{"compound": "cubic PaRu", "space_group": "Pm-3m", "method": "PBE", "volume of the unit cell (2 atoms) [Å³]": 40.02}